Simulation summary

Within r²SCAN+U, elpasolite Cl6Cs2NaU is found to have an electron density-of-states effective mass of 3.0 mₑ, a conduction band effective density of states N_c at 300 K of 1.3e+20 per cm³, an energy offset of the next same-spin conduction band of 0.00 eV, a ΔE from CBM to opposite-spin CBM of 0.18 eV, a density of states effective mass of holes of 24 mₑ and a hole effective density of states (Nv) at 300 K of 2.9e+21 per cm³. Within r²SCAN+rVV10, AgBr4LiPb [Imma] is found to have an electron density-of-states effective mass of 1.2 mₑ, a conduction band effective density of states N_c at 300 K of 3.2e+19 per cm³, a splitting between the lowest and second-lowest conduction bands of 0.14 eV, a hole effective mass m_p* of 2.7 mₑ, a density of states effective mass of holes of 5.5 mₑ and a hole effective density of states (Nv) at 300 K of 3.3e+20 per cm³. Within r²SCAN, LiNp3O12Rb4 [Im-3m] is found to have an electron density-of-states effective mass of 23 mₑ, a conduction band effective density of states N_c at 300 K of 2.8e+21 per cm³, an energy offset of the next same-spin conduction band of 0.47 eV, a density of states effective mass of holes of 26 mₑ, a hole effective density of states (Nv) at 300 K of 3.3e+21 per cm³ and an E(VB) − E(VB−1) in the spin channel of the valence-band maximum of 0.67 eV. CaMg2Ga2N4 [Cm] was studied in r²SCAN, where its electron density-of-states effective mass equals 0.22 mₑ, its conduction band effective density of states N_c at 300 K equals 2.7e+18 per cm³, its splitting between the lowest and second-lowest conduction bands equals 1.99 eV, its hole effective mass m_p* equals 2.2 mₑ, its density of states effective mass of holes equals 6.3 mₑ and its hole effective density of states (Nv) at 300 K equals 4e+20 per cm³. Bi2O6Sr [P-31m] was studied in r²SCAN, where its electron density-of-states effective mass equals 0.43 mₑ, its conduction band effective density of states N_c at 300 K equals 7e+18 per cm³, its splitting between the lowest and second-lowest conduction bands equals 2.16 eV, its hole effective mass m_p* equals 5.3 mₑ, its density of states effective mass of holes equals 8.6 mₑ and its hole effective density of states (Nv) at 300 K equals 6.3e+20 per cm³. Within r²SCAN+rVV10, C10H6CuN4NiS4 [P42/mmc] is found to have an electron density-of-states effective mass of 6.5 mₑ, a conduction band effective density of states N_c at 300 K of 4.2e+20 per cm³, an energy offset of the next same-spin conduction band of 0.00 eV, a hole effective mass m_p* of 1.3 mₑ, a density of states effective mass of holes of 1.4 mₑ and a hole effective density of states (Nv) at 300 K of 4.2e+19 per cm³. BrGd2H2I3 [P3m1] was studied in r²SCAN+rVV10, where its electron density-of-states effective mass equals 26 mₑ, its conduction band effective density of states N_c at 300 K equals 3.4e+21 per cm³, its energy offset of the next same-spin conduction band equals 0.01 eV, its hole effective mass m_p* equals 1.5 mₑ, its density of states effective mass of holes equals 2.8 mₑ and its hole effective density of states (Nv) at 300 K equals 1.2e+20 per cm³. SnGe3O8 [Immm] was studied in r²SCAN, where its electron density-of-states effective mass equals 0.25 mₑ, its conduction band effective density of states N_c at 300 K equals 3.1e+18 per cm³, its splitting between the lowest and second-lowest conduction bands equals 3.05 eV, its hole effective mass m_p* equals 1.5 mₑ, its density of states effective mass of holes equals 1.4 mₑ and its hole effective density of states (Nv) at 300 K equals 4.3e+19 per cm³. NaTaS3 [C2/c] was studied in r²SCAN, where its electron density-of-states effective mass equals 5.5 mₑ, its conduction band effective density of states N_c at 300 K equals 3.2e+20 per cm³, its splitting between the lowest and second-lowest conduction bands equals 0.00 eV, its hole effective mass m_p* equals 1.2 mₑ, its density of states effective mass of holes equals 4.8 mₑ and its hole effective density of states (Nv) at 300 K equals 2.6e+20 per cm³. C14H20N2NiO8S2 [P-1] was studied in r²SCAN+rVV10, where its electron density-of-states effective mass equals 3.2 mₑ, its conduction band effective density of states N_c at 300 K equals 1.4e+20 per cm³, its energy offset of the next same-spin conduction band equals 0.20 eV, its ΔE from CBM to opposite-spin CBM equals 0.01 eV, its hole effective mass m_p* equals 13 mₑ and its density of states effective mass of holes equals 7.7 mₑ. O4SrTe [Pbcn] was studied in r²SCAN, where its electron density-of-states effective mass equals 0.56 mₑ, its conduction band effective density of states N_c at 300 K equals 1.1e+19 per cm³, its splitting between the lowest and second-lowest conduction bands equals 0.53 eV, its hole effective mass m_p* equals 3.6 mₑ, its density of states effective mass of holes equals 6.2 mₑ and its hole effective density of states (Nv) at 300 K equals 3.9e+20 per cm³. Within r²SCAN+rVV10, C13H12FNO4 [P-1] is found to have an electron density-of-states effective mass of 8.8 mₑ, a conduction band effective density of states N_c at 300 K of 6.5e+20 per cm³, a splitting between the lowest and second-lowest conduction bands of 0.18 eV, a hole effective mass m_p* of 5.2 mₑ, a density of states effective mass of holes of 5.5 mₑ and a hole effective density of states (Nv) at 300 K of 3.2e+20 per cm³. AcBa2NaTe4 [P2/m] was studied in r²SCAN+rVV10, where its electron density-of-states effective mass equals 0.61 mₑ, its conduction band effective density of states N_c at 300 K equals 1.2e+19 per cm³, its splitting between the lowest and second-lowest conduction bands equals 1.59 eV, its hole effective mass m_p* equals 1.1 mₑ, its density of states effective mass of holes equals 2.1 mₑ and its hole effective density of states (Nv) at 300 K equals 7.6e+19 per cm³. Within r²SCAN, Na3Rh2Se6V [C2/m] is found to have an electron density-of-states effective mass of 1.6 mₑ, a conduction band effective density of states N_c at 300 K of 5e+19 per cm³, an energy offset of the next same-spin conduction band of 0.75 eV, a ΔE from CBM to opposite-spin CBM of 0.62 eV, a hole effective mass m_p* of 1.7 mₑ and a density of states effective mass of holes of 2.1 mₑ. Fe4Ni3O24P6 [P-1] was studied in r²SCAN+U, where its electron density-of-states effective mass equals 18 mₑ, its conduction band effective density of states N_c at 300 K equals 2e+21 per cm³, its energy offset of the next same-spin conduction band equals 0.10 eV, its hole effective mass m_p* equals 14 mₑ, its density of states effective mass of holes equals 11 mₑ and its hole effective density of states (Nv) at 300 K equals 9.1e+20 per cm³. Within r²SCAN+rVV10, Y3BSe6 [Cmc21] is found to have an electron density-of-states effective mass of 1.6 mₑ, a conduction band effective density of states N_c at 300 K of 4.9e+19 per cm³, a splitting between the lowest and second-lowest conduction bands of 0.05 eV, a hole effective mass m_p* of 0.88 mₑ, a density of states effective mass of holes of 2.1 mₑ and a hole effective density of states (Nv) at 300 K of 7.7e+19 per cm³.